At the r²SCAN level, Sr2HfZn [P4/mmm] shows a unit cell volume of 2310 Å³ and a number of formula units Z of 16.
At the r²SCAN level, SrCuCr2O8 [P-1] shows a unit cell volume of 149.4 Å³ and a number of atoms in the cell of 12.
According to r²SCAN, FePt2Ni [P4/mmm] has a unit cell volume (Z = 1) of 54.09 Å³ and a volume per atom of 13.52 Å³.
At the PBE level, orthorhombic Hf3SiO8 [Cmmm] shows a unit cell volume of 272.1 Å³ and a number of atoms in the cell of 24.
According to r2SCAN+rVV10, monoclinic SiTeS [P21/c] has a unit cell volume of 349.6 Å³ and a number of formula units Z of 4.
At the r2SCAN+U level, Ru2VO4F2 [C2/m] shows a unit cell volume of 198.5 Å³ and a number of atoms in the cell of 18.
At the PBE level, orthorhombic MnWB2 [Pmc21] shows a unit cell volume (Z = 2) of 76.16 Å³.
At the r2SCAN+rVV10 level, K5CuAs2 [P63/mmc] shows a unit cell volume of 521.3 Å³ and a number of atoms in the cell of 16.
According to GFN1-xTB (tight binding), monoclinic Si3Ge5 [Cm] has a unit cell volume of 374.0 Å³ and a number of formula units Z of 2.
According to PBEsol, cubic PtRuP [F-43m] has a unit cell volume (12 atoms) of 170.8 Å³.
According to LDA, rhombohedral ZnScInO4 [R3m] has a unit cell volume (hexagonal axes, 21 atoms) of 256.8 Å³.
At the PET-OMat-S (machine-learned potential) level, monoclinic Au2InSb [P21/m] shows a unit cell volume of 181.2 Å³ and a number of formula units Z of 2.
At the r²SCAN level, PdAg3 [Pm-3m] shows a unit cell volume of 66.40 Å³ and a number of atoms in the cell of 4.
According to PET-MAD-S 1.6 (machine-learned potential), tetragonal AgYTe2 [P-421m] has a unit cell volume (8 atoms) of 238.6 Å³.
At the r²SCAN level, hexagonal Ni6ErSi4 [P-6m2] shows a unit cell volume (11 atoms) of 135.6 Å³ and a volume per atom of 12.33 Å³.
According to optB86b-vdW, orthorhombic Ru2Si3 has a unit cell volume (Z = 8) of 554.4 Å³.
At the r²SCAN level, B11 AuTi shows a unit cell volume (4 atoms) of 67.46 Å³ and a volume per atom of 16.87 Å³.
At the PBEsol level, tetragonal Ti3MgSr4O10 [I-4m2] shows a unit cell volume of 467.6 Å³ and a number of formula units Z of 2.
At the TPSS level, tetragonal Cd2Ni3W [P4/mmm] shows a unit cell volume (6 atoms) of 84.49 Å³.
At the PBEsol level, Cd2YSi2 [I4/mmm] shows a unit cell volume of 200.2 Å³, a number of atoms in the cell of 10 and a volume per atom of 20.02 Å³.
At the r²SCAN level, tetragonal Sn4Zn3RhSr2 [P-4m2] shows a unit cell volume of 237.7 Å³ and a number of formula units Z of 1.
At the HISS+SOC level, B2 AlRu shows a unit cell volume (Z = 1) of 26.01 Å³ and a volume per atom of 13.01 Å³.
According to LDA, tetragonal Si2GeC [P-4m2] has a unit cell volume of 59.05 Å³ and a number of atoms in the cell of 4.
At the r²SCAN level, orthorhombic PtCa [Pnma] shows a unit cell volume of 182.5 Å³, a number of formula units Z of 4 and a volume per atom of 22.81 Å³.